Simulation summary

## FeCo2 (space group I4/mmm)
r2SCAN results
volume of the unit cell: 66.76 Å³
number of atoms in the cell: 6
volume per atom: 11.13 Å³

## TaW<sub>3</sub>C<sub>2</sub>N<sub>2</sub> (space group P3m1)
PBEsol results
volume of the unit cell (Z = 1): 82.66 Å³
volume per atom: 10.33 Å³

## CaPbF<sub>4</sub> (space group I4<sub>1</sub>/amd)
r2SCAN results
volume of the unit cell: 367.7 Å³
number of formula units Z: 4

## Y<sub>5</sub>Sn<sub>3</sub> (space group P6<sub>3</sub>/mcm)
HSE06+D3 results
volume of the unit cell: 432.6 Å³
number of formula units Z: 2

## V<sub>6</sub>PtZn (space group Pm-3)
LDA results
volume of the unit cell (8 atoms): 102.8 Å³

## SrPtP (space group P-6m2)
AM05 results
volume of the unit cell: 64.70 Å³
number of atoms in the cell: 3

## LiSc<sub>3</sub>O<sub>4</sub> (space group Pm-3m)
r2SCAN+rVV10 results
volume of the unit cell: 82.24 Å³
number of formula units Z: 1
volume per atom: 10.28 Å³

## NiPtGeO<sub>5</sub> (space group P-1)
r2SCAN+U results
volume of the unit cell (Z = 2): 165.8 Å³
volume per atom: 10.36 Å³

## Li3MoO3F3 (space group R3)
PBEsol results
volume of the unit cell (hexagonal axes): 306.3 Å³
number of atoms in the cell: 30

## ZrRhAl<sub>5</sub> (space group P4/mmm)
vdW-DF3-opt2 results
volume of the unit cell (Z = 1): 119.1 Å³
volume per atom: 17.02 Å³

## Ca2LaC2 (space group R-3m)
r2SCAN+rVV10 results
volume of the unit cell (hexagonal axes, Z = 3): 365.4 Å³

## Ca6SnO8 (space group Fm-3m)
SevenNet-0 (machine-learned potential) results
volume of the unit cell (Z = 4): 887.6 Å³
volume per atom: 14.79 Å³

## Zn<sub>3</sub>H<sub>2</sub>Cl<sub>4</sub> (space group C2)
r2SCAN results
volume of the unit cell: 386.3 Å³
number of formula units Z: 2
volume per atom: 21.46 Å³

## Ca<sub>2</sub>AuSb (space group Fm-3m)
r2SCAN results
volume of the unit cell: 420.2 Å³
number of formula units Z: 4

## Ba<sub>6</sub>SnO<sub>8</sub> (space group Fm-3m)
WC results
volume of the unit cell (60 atoms): 1239 Å³

## RbAgZnS<sub>2</sub> (space group C2/c)
PET-OMat-S+D3(BJ) (machine-learned potential) results
volume of the unit cell: 469.3 Å³
number of formula units Z: 4

## Ti<sub>3</sub>VCN<sub>3</sub> (space group P4mm)
PBEsol results
volume of the unit cell (Z = 1): 73.70 Å³
volume per atom: 9.213 Å³

## Pd13Sn2 (space group P-1)
r2SCAN results
volume of the unit cell: 232.3 Å³
number of formula units Z: 1
volume per atom: 15.49 Å³

## CsKH<sub>2</sub>Br<sub>4</sub> (space group I422)
LDA results
volume of the unit cell: 450.2 Å³
number of atoms in the cell: 16
volume per atom: 28.14 Å³

## KCuCoCl<sub>5</sub> (space group C2/c)
r2SCAN+U+rVV10 results
volume of the unit cell (32 atoms): 770.9 Å³

## SnSi<sub>3</sub>O<sub>8</sub> (space group C2/m)
PBE results
volume of the unit cell: 218.8 Å³
number of formula units Z: 2

## Ta2O5 (space group I41/amd)
r2SCAN results
volume of the unit cell: 386.4 Å³
number of atoms in the cell: 28

## half-Heusler ScPtSb (space group F-43m)
HSEsol results
volume of the unit cell (12 atoms): 248.4 Å³

## VInSbF<sub>6</sub> (space group P3)
r2SCAN results
remark: doubtful: two programs disagree under PBEsol
volume of the unit cell: 163.8 Å³
number of formula units Z: 1
volume per atom: 18.20 Å³

## TiSe<sub>2</sub> (space group P4<sub>2</sub>/nmc)
PBEsol results
volume of the unit cell (Z = 2): 123.4 Å³
volume per atom: 20.57 Å³

## Ag<sub>2</sub>HgSnS<sub>4</sub> (space group I-42m)
vdW-DF2 results
volume of the unit cell: 445.8 Å³
number of atoms in the cell: 16

## Ba2MgWO6 (space group I4/mmm)
PET-OMAD-S (machine-learned potential) results
volume of the unit cell: 264.2 Å³
number of formula units Z: 2
volume per atom: 13.21 Å³

## SrCaS<sub>2</sub> (space group P4/mmm)
r2SCAN+rVV10 results
volume of the unit cell: 100.6 Å³
number of atoms in the cell: 4

## rock-salt ZrP
r2SCAN+rVV10 results
volume of the unit cell (Z = 4): 147.1 Å³
volume per atom: 18.39 Å³

## MgAg<sub>5</sub>Cd<sub>4</sub> (space group P4/mmm)
PET-OMAD-S (machine-learned potential) results
volume of the unit cell: 179.9 Å³
number of atoms in the cell: 10

## BiTaO<sub>4</sub> (space group P2/c)
r2SCAN+rVV10 results
volume of the unit cell (12 atoms): 157.8 Å³
volume per atom: 13.15 Å³

## gamma-Fe
PET-OMat-S (machine-learned potential) results
remark: not the ground state
volume of the unit cell (4 atoms): 41.33 Å³